Calculated properties

In8Sb7As (R3); DFT (PBEsol); unit cell volume (hexagonal axes): 1463 Å³; number of formula units Z: 3; volume per atom: 30.48 Å³
Mo2CuNiAl8 (P4/mmm); EAM (force field); unit cell volume: 239.6 Å³; number of formula units Z: 1